Calculated properties

Within DFT (r2SCAN), InAlN₂ (space group P3m1) is found to have a unit cell volume (4 atoms) of 51.75 Å³.
HfTi₂SnS₈ (space group C2/m) was studied in DFT (PBE), where its unit-cell volume (Z = 2) equals 530.2 Å³.
Within PET-OMat-S (machine-learned potential), FePt₃Ni₃ (space group R3m) is found to have a cell volume V (hexagonal axes) of 279.8 Å³ and a number of atoms in the cell of 21.
Within RPBE, PtCu₅ (space group P4/mmm) is found to have a unit cell volume of 78.47 Å³ and a number of formula units Z of 1.
Within hybrid DFT (HSE06), FePO (space group P2₁/c) is found to have a cell volume (Z = 4) of 131.1 Å³.
Within DFT (r2SCAN), CaPbMg₁₄Te₁₆ (space group Pmm2) is found to have a volume of the conventional unit cell of 1126 Å³, a number of formula units Z of 1 and a volume per atom of 35.18 Å³.
VSn (space group P2₁3) was studied in DFT (r2SCAN), where its conventional cell volume equals 141.4 Å³ and its number of atoms in the cell equals 8.
Within r²SCAN-L, Hf4AuC2As (space group P-6m2) is found to have a unit cell volume of 129.2 Å³ and a number of formula units Z of 1.